According to r2SCAN+rVV10 with HSE06 band edges, Nd2O2S(0001) (P-3m1) covered by Zr(0001) (P63/mmc) (remark: this method failed a lab check: a barrier's change between two metals on one substrate; 4f levels left out) has an electron barrier of 0.696 eV and a hole barrier of 3.20 eV.

At the r2SCAN+rVV10 with HSE06 band edges level, CdTe(110) (F-43m) covered by Sc3InN(100) (Pm-3m) (remark: this method failed a lab check: a barrier's change between two metals on one substrate) shows an electron barrier of -0.39 eV and a hole barrier of 1.68 eV.

According to r2SCAN with HSE06 band edges, MoSi2 in contact with c-BN(110) (remark: this method failed its lab check) has an electron barrier of 2.88 eV and a hole barrier of 2.91 eV.

According to r2SCAN+rVV10 with HSE06 band edges, Sc2Si2O7(110) (C2/m) covered by HfSi2(010) (Cmcm) (remark: this method failed a lab check: a barrier's change between two metals on one substrate) has an electron barrier of 1.04 eV and a hole barrier of 5.34 eV.

At the r2SCAN with HSE06 band edges level, MnSi in contact with Ge(111) shows an electron barrier of 0.61 eV and a hole barrier of 0.05 eV.

At the r2SCAN+rVV10 with HSE06 band edges level, CuBr(110) (F-43m) covered by CoAl(110) (Pm-3m) (remark: this method failed a lab check: a barrier's change between two metals on one substrate) shows an electron barrier of 1.34 eV and a hole barrier of 0.852 eV.

According to r2SCAN+rVV10 with HSE06 band edges, monolayer MoS2 on Re(0001) (remark: this method failed a lab check: a barrier's change between two contacts, against spectra) has an electron barrier of 0.58 eV and a hole barrier of 1.497 eV.

At the r2SCAN+rVV10 with HSE06 band edges level, Ag2BaS2(0001) (P-3m1) covered by Au(111) (Fm-3m) (remark: this method failed a lab check: a barrier's change between two metals on one substrate) shows an electron barrier of 1.04 eV and a hole barrier of 0.946 eV.

At the r2SCAN+rVV10 with HSE06 band edges level, Pm-3m CoAl(110) on Ia-3 La2O3(110) (remark: this method failed a lab check: a barrier's change between two metals on one substrate) shows an electron barrier of 1.60 eV and a hole barrier of 3.31 eV.

According to r2SCAN with HSE06 band edges, YPt2 on Ge(111) (remark: this method failed its lab check) has an electron barrier of 0.53 eV and a hole barrier of 0.13 eV.

According to r2SCAN+rVV10 with HSE06 band edges, P63/mmc Re(10-10) on Pnma GeS(100) (remark: this method failed a lab check: a barrier's change between two metals on one substrate) has an electron barrier of 0.57 eV and a hole barrier of 1.12 eV.

At the r2SCAN+rVV10 with HSE06 band edges level, InSe(0001) (R3m) covered by TiSi2(001) (Fddd) (remark: this method failed a lab check: a barrier's change between two metals on one substrate) shows an electron barrier of -0.16 eV and a hole barrier of 1.28 eV.